crystal, symmetry, system, functional, lowest q = 0 optical phonon frequency ν_opt (minus sign if imaginary) [cm^-1]
B19 VPt, "Pmma, orthorhombic", -, optB88-vdW, 79.54
chalcopyrite CuGaSe2, -, "+1% biaxial strain parallel to (100), zero out-of-plane strain", PBEsol, 65.40
Au2Ag2Ga, "C2/c, monoclinic", -, PET-OMat-S (machine-learned potential), 22.01
kesterite-type Cu2ZnGeS4, -, "biaxial ε∥ = +1%, (100) plane", PBEsol, 81.17
Hf2PtSi2, "Immm, orthorhombic", -, SevenNet-0 (machine-learned potential), 79.45
ZrPtS4, "Cm, monoclinic", -, rVV10, 68.28
Au3In, Pmmn, -, r²SCAN, 40.46
Ta2Pb, "Cmcm, orthorhombic", -, r²SCAN, 67.14